Pd2Cd5Au [Cmmm, no. 65] / vdW-DF3-opt1 / cell volume V: 285.5 Å³ / number of formula units Z: 2
Cs3KIn2Br6 [C2/m] / r²SCAN+rVV10 / cell volume V: 944.4 Å³ / number of formula units Z: 2
ZrVAl [I4/mmm, no. 139] / DFT-r2SCAN / cell volume V (Z = 4): 217.2 Å³ / volume per atom: 18.10 Å³
NbFe3Ga2 [P-3m1, no. 164] / DFT-r2SCAN (remark: doubtful) / conventional cell volume: 163.0 Å³ / number of atoms in the cell: 12
rhombohedral perovskite LaCuO3 / r²SCAN+rVV10 / unit cell volume (hexagonal axes, 30 atoms): 340.8 Å³ / volume per atom: 11.36 Å³
SbSBr (antimony sulfobromide) [P3m1, no. 156] / rev-vdW-DF2 / cell volume: 84.25 Å³ / number of formula units Z: 1
ZnCd5O6 [P31m, no. 157] / DFT-HSE06 / volume of the conventional unit cell (12 atoms): 185.8 Å³
Ag2Zn7 [Cmcm, no. 63] / DFT-r2SCAN / unit cell volume: 529.6 Å³ / number of atoms in the cell: 36
sulvanite-type copper vanadium telluride / DFT (LDA) / unit-cell volume: 186.9 Å³ / number of atoms in the cell: 8
ordered Mg0.25Zn0.75O [Pm-3m, no. 221] / SevenNet-l3i5+D3(BJ) (machine-learned potential) / unit cell volume: 78.59 Å³ / number of atoms in the cell: 8
CaZnFe4O8 [R3m, no. 160] / DFT-PBE / cell volume V (hexagonal axes): 473.9 Å³ / number of atoms in the cell: 42
Cs2TlIrCl6 [Fm-3m, no. 225] / DFT-HSE06 / cell volume V (Z = 4): 1263 Å³ / volume per atom: 31.58 Å³
MgAcGeBr [R-3m, no. 166] / r²SCAN+D3(BJ) / cell volume (hexagonal axes): 735.8 Å³ / number of atoms in the cell: 24 / volume per atom: 30.66 Å³
Mg2Hg3OTe4 [R3m, no. 160] / MACE-MPA-0 (machine-learned potential) / unit cell volume (hexagonal axes): 966.3 Å³ / number of atoms in the cell: 30
AuAlTe2 [P42/m, no. 84] / r²SCAN+rVV10 / conventional cell volume: 265.8 Å³ / number of atoms in the cell: 8
SrCaNH [R3m, no. 160] / DFT-HSE06 / volume of the unit cell (hexagonal axes): 215.2 Å³ / number of atoms in the cell: 12
Sn2S3 [R-3] / r²SCAN+rVV10 / conventional cell volume (hexagonal axes, Z = 6): 748.9 Å³
Na4GeO4 (sodium orthogermanate) [I-4, no. 82] / DFT-r2SCAN / unit cell volume (18 atoms): 315.7 Å³
Bi4Te4SeS [P2/m, no. 10] / vdW-DF2 / unit cell volume: 369.9 Å³ / number of formula units Z: 1 / volume per atom: 36.99 Å³
ScTi [Pmmn, no. 59] / DFT-r2SCAN / conventional cell volume: 167.0 Å³ / number of formula units Z: 4
Ga2BNAs2 [Cm, no. 8] / HSEsol / unit cell volume: 184.0 Å³ / number of formula units Z: 2
ZnGa3N4 [P-43m, no. 215] / DFT-r2SCAN / unit cell volume (8 atoms): 91.83 Å³
Ni5CdAs [P4/mmm, no. 123] / DFT-r2SCAN / volume of the unit cell: 89.61 Å³ / number of formula units Z: 1
Mo4ZnGaC2 [P-6m2, no. 187] / DFT-HSE06 / volume of the unit cell: 104.5 Å³ / number of atoms in the cell: 8 / volume per atom: 13.06 Å³